Computed values

Boltzmann equation in r2SCAN+U predicts that Hf1 O8 Ti3 (P-4m2, No. 115) (temperature: 300) has a mean lattice thermal conductivity at 300 K by the Boltzmann equation in r2SCAN+U of 4.24 W/(m K), a lattice thermal conductivity in r2SCAN+U at 300 K in the worst direction of 1.60 W/(m K), a ratio of the lattice thermal conductivity in r2SCAN+U at 300 K in the best direction to that in the worst of 3.5, a mean width of the phonons, as a share of their frequency, in r2SCAN+U at 300 K of 5.5 % and a share of the lattice thermal conductivity that is tunnelling between modes at 300 K by the Boltzmann equation in r2SCAN+U of 19.06 %.

Boltzmann equation in r2SCAN+U predicts that Ga2 O4 V1 (P4_122, No. 91) (temperature: 300) (remark: without scattering by spins) has a mean lattice thermal conductivity at 300 K by the Boltzmann equation in r2SCAN+U of 26.69 W/(m K), a lattice thermal conductivity in r2SCAN+U at 300 K in the worst direction of 26.5 W/(m K) and a ratio of the best direction's lattice thermal conductivity to the worst's at 300 K by the Boltzmann equation in r2SCAN+U of 1.03.